First-principles data

AlBiO4 (Cmmm); r²SCAN; cell volume V 133.9 Å³; number of atoms in the cell 12
ZnIn2Se4 (zinc indium selenide) (R3m); r²SCAN+rVV10; unit cell volume (hexagonal axes) 547.9 Å³; number of atoms in the cell 21; volume per atom 26.09 Å³
Sn (tin) (Pm-3n); HSE06; volume of the unit cell 221.3 Å³; number of atoms in the cell 8
GaCoRuTi (F-43m); LDA; unit cell volume 200.8 Å³; number of atoms in the cell 16
Al2Fe3Ti (P4/mmm); HSE06 (remark: doubtful); unit-cell volume (6 atoms) 74.00 Å³; volume per atom 12.33 Å³
Ir5MoZr6 (Cmmm); r²SCAN; conventional cell volume (24 atoms) 428.4 Å³
HfOSe (F-43m); MACE-MPA-0 (machine-learned potential); unit cell volume (12 atoms) 211.0 Å³
BiPbAu (P3m1); MACE-MPA-0 (machine-learned potential); unit cell volume (3 atoms) 93.48 Å³
LaAg (Pm-3m); vdW-DF-C09; volume of the conventional unit cell (Z = 1) 51.44 Å³; volume per atom 25.72 Å³
In6TeS3Se2 (Cm); rev-vdW-DF2; unit cell volume 704.9 Å³; number of formula units Z 2
Ti6C2N (P42/mnm); MACE-MPA-0 (machine-learned potential); cell volume (18 atoms) 230.3 Å³
SbAlNP (P3m1); PBEsol; cell volume V (Z = 1) 75.67 Å³
In5Rh6Mn (Cmmm); r²SCAN; unit cell volume 385.4 Å³; number of atoms in the cell 24; volume per atom 16.06 Å³
Sn2Sc6O (Fm-3m); PBEsol; unit-cell volume 695.7 Å³; number of atoms in the cell 36
Ba2NH (barium nitride hydride) (R-3m); r²SCANh; conventional cell volume (hexagonal axes) 288.0 Å³; number of formula units Z 3
ReVSi4 (Cmmm); r²SCAN; unit cell volume (Z = 2) 152.0 Å³
AgHgF8 (P-1); PBE; cell volume V 353.2 Å³; number of atoms in the cell 20; volume per atom 17.66 Å³
Na2CuCoF7 (C2/c); r²SCAN+U; volume of the unit cell 541.6 Å³; number of atoms in the cell 44
RhNb (P4/mmm); r²SCAN; cell volume V (2 atoms) 31.28 Å³
Au2PbO5 (P-1); r²SCAN+rVV10; unit cell volume 250.7 Å³; number of atoms in the cell 16; volume per atom 15.67 Å³
AlBa2SbO6 (Fm-3m); PBEsol; unit-cell volume (Z = 4) 501.9 Å³
zinc-blende MgSe (F-43m); PBEsol; unit-cell volume 209.2 Å³; number of atoms in the cell 8; volume per atom 26.15 Å³
SiO2 (silica) (P6222); PBE+D3(BJ); volume of the conventional unit cell (Z = 3) 124.6 Å³; volume per atom 13.85 Å³
CuNiP2 (P-3m1); PBEsol; cell volume V (4 atoms) 51.99 Å³; volume per atom 13.00 Å³